First-principles data

trigonal YHfSbO₆ (#163), free carriers (electrons) by r2SCAN+SOC => maximum PF/τ at 300 K with a Seebeck coefficient of at least 100 μV/K in magnitude 3.3 ×10¹⁰ W/(m K² s)
monoclinic Sr₂IrTaO₆ (#12) by r²SCAN => m_e* (⊥ bc) 0.32 m0, m_e*[001] 0.82 m0, conduction-band effective mass along b 0.84 m0
tetragonal Rh₈Ge (#139) by PET-OMat-S (machine-learned potential) => Hill-averaged shear modulus G_H 91.65 GPa, Hill-averaged Young's modulus 242.5 GPa, elastic constant C11 381.2 GPa, elastic constant C12 131.2 GPa, elastic constant C13 176.9 GPa, elastic constant C33 325.2 GPa
monoclinic Cs₂BiInCl₆ (#14) by r2SCAN+rVV10 => ΔH_f -1.68 eV/atom
Hf4ZrN5 (R3m) by anisotropic Eliashberg theory in r2SCAN => Tc within anisotropic Migdal-Eliashberg theory at the r2SCAN level 20.7 K
orthorhombic SrNiBi₃ (#31) by r2SCAN+rVV10 => hyperbolic bandwidth 0.00 eV, mean imaginary part of the interband dielectric function from 800 to 2500 nm 39
orthorhombic YCoGe₃ (#65) by r²SCAN (remark: metallic, and in good metals electrons carry most of the heat) => K/μ 1.76, longitudinal speed of sound 5.33 km/s, transverse acoustic velocity 3.03 km/s, Debye sound velocity v_D 3.37 km/s, θ_D 384 K, minimum lattice thermal conductivity κ_min 0.93 W m⁻¹ K⁻¹
monoclinic Sr₂Zn₂As₃ (#12), vacancy on the As sublattice (V_As), Wyckoff position 4i (0.43, 0, 0.38), at the chemical potential limit that most favours the defect by r2SCAN with HSE06 band edges => defect formation energy at the valence band maximum (q = +1) 0.92 eV, defect formation energy at the valence band maximum (q = 0) 1.40 eV, defect formation energy at the valence band maximum (q = -1) 1.93 eV
monoclinic BaGaAs (#12) by r2SCAN+rVV10 => Ba 5d projected DOS at the Fermi level (states/eV per Ba atom) 0.20, Ga 4s projected DOS at the Fermi level (states/eV per Ga atom) 0.014, Ga 4p projected DOS at the Fermi level (states/eV per Ga atom) 0.16, As 4s projected DOS at the Fermi level (states/eV per As atom) 0.012, As 4p projected DOS at the Fermi level (states/eV per As atom) 0.070
Ga2Al2BAs5 (R3m) by r²SCAN => directional harmonic mean hole mass ⟨1/m_h*⟩⁻¹ 0.149 m0
triclinic Bi₂AlSe₂BrCl₄ (#2) by r2SCAN shifted to the HSE06 gap+SOC => refractive index at 589 nm nearly normal to the ab plane 2.61, refractive index at 589 nm for light polarized at 20° to a 3.02, b-axis refractive index at 589 nm 3.53
orthorhombic HAsO₂ (#33) by HSE => calculated E_g (direct) 5.09 eV, calculated electronic band gap E_g with SOC included 5.02 eV
rhombohedral LiPuSe₂ (#166) by r²SCAN => electron effective mass m_n* (density of states) 20 m0, effective density of states at the conduction band edge at 300 K 2.2e+21 cm⁻³, CB1–CB2 separation within the CBM spin channel 0.00 eV, opposite-spin CB edge relative to the overall CB minimum 1.13 eV, effective mass of holes 0.52 m0, density-of-states mass m_d* for holes 0.53 m0
hexagonal ZrS₂ (#186), vacancy on the S sublattice (V_S), at (0, 0, 0.12) on Wyckoff site 2a, growth optimized to form this defect by r2SCAN+rVV10 with HSE06 band edges (remark: further charges may be stable) => defect formation enthalpy with the Fermi energy at midgap 1.35 eV
rhombohedral KGdTe₂ (#166) by r2SCAN+rVV10 (remark: without LO-TO splitting) => highest-frequency Γ mode without LO–TO splitting 150 cm^-1
tetragonal TiSnAs (#129) by r²SCAN => ε_2 at 3 eV excluding the intraband (Drude) term 15, ε_2 at 5 eV excluding the intraband (Drude) term 7.4